Simulation summary

Compound  Symmetry  Method  Result
CoNi₄Pt₅  P4/mmm  DFT (PBEsol)  unit-cell volume (10 atoms) 128.4 Å³; volume per atom 12.84 Å³
La2Zn3Al6  P-62m  PET-OMat-S (machine-learned potential)  unit-cell volume (11 atoms) 224.9 Å³; volume per atom 20.44 Å³
CoRuScZr  F4̄3m  DFT (r2SCAN)  unit-cell volume (16 atoms) 263.0 Å³
BiCl₆In  P312  rVV10  unit-cell volume (Z = 1) 233.5 Å³
As₅In₄NSbSc  P3m1  DFT (r2SCAN)  unit-cell volume (12 atoms) 326.7 Å³; volume per atom 27.23 Å³
CsSe₃YZn  Cmcm  MS2  unit-cell volume 726.2 Å³; number of formula units Z 4
CN₃V₄  P2/m  DFT (PBEsol)  unit-cell volume (8 atoms) 67.23 Å³
Si₂TaTi  Pmmm  PW91  unit-cell volume (Z = 1) 61.70 Å³
ZnGa2Se2S2  P-42m  MS1  unit-cell volume 318.1 Å³; number of formula units Z 2
AuCsSe₂TeTi  Cmcm  r²SCAN+rVV10  unit-cell volume 682.1 Å³; number of atoms in the cell 24
anatase O₂Ti  -  DFT (LDA)  unit-cell volume 132.9 Å³; number of formula units Z 4
AlAsIn₃P₃  Pmm2  DFT (PBEsol)  unit-cell volume (8 atoms) 197.4 Å³
PrTh3  Pm-3m  DFT (r2SCAN)  unit-cell volume 131.7 Å³; number of atoms in the cell 4
CaGa₃Pd₂  P6/mmm  DFT (r2SCAN)  unit-cell volume 320.9 Å³; number of formula units Z 3
BiGeSc₄Te₂  P2/m  hybrid DFT (HSE06)  unit-cell volume 197.5 Å³; number of formula units Z 1
IInO₆Pb  P312  B3LYP  unit-cell volume 139.3 Å³; number of formula units Z 1
Rb₂S₃V  C2/m  r²SCAN+rVV10  unit-cell volume 707.3 Å³; number of formula units Z 4
Hf₂N₂Ti  R3̄m  r²SCAN+rVV10  unit-cell volume (hexagonal axes) 193.2 Å³; number of atoms in the cell 15; volume per atom 12.88 Å³
Cd₃MgSe₃Te  P3m1  hybrid DFT (HSE06)  unit-cell volume (8 atoms) 239.5 Å³
Nb₂Ta  Fd3̄m  PET-MAD-S 1.6 (machine-learned potential)  unit-cell volume (24 atoms) 441.4 Å³
Al₂As₃In₄P₃  Cm  DFT (LDA)  unit-cell volume 592.3 Å³; number of formula units Z 2
AlTi₆Zn  Pm3̄  DFT (r2SCAN)  unit-cell volume (8 atoms) 130.5 Å³
NiPt₅Ti₆  C2/m  DFT (r2SCAN)  unit-cell volume (Z = 2) 361.2 Å³
Co₄CuPdPt₂  P2/m  DFT (PBEsol)  unit-cell volume (8 atoms) 99.91 Å³